DFT results

hybrid DFT (HSE06) gives Ru2AlP [P21] a calculated VBM–CBM gap of 0.5 eV.